hexagonal Pm(0001) covered by cubic Li(111) / r2SCAN+rVV10 / ideal work of separation (W_sep): 1.29 J/m^2 / minimum interfacial distance: 3.05 Å / contact potential difference (CPD): -0.459 eV
cubic CrN(100) covered by cubic ZnFe2O4(100) / r2SCAN+rVV10 / ideal work of separation (W_sep): 2.29 J/m^2 / minimum interfacial distance: 1.87 Å / dipole potential step across the interface: 1.89 eV
hexagonal CdS(11-20) covered by orthorhombic Si2CN4(100) / r2SCAN+rVV10 / ideal work of separation (W_sep): 0.718 J/m^2 / minimum interfacial distance: 2.18 Å / dipole potential step across the interface: 0.606 eV
tetragonal Bi2MgO6(100) covered by hexagonal Hf(10-10) / r2SCAN+rVV10 (remark: this method failed a lab check: work of separation) / ideal work of separation (W_sep): 10.56 J/m^2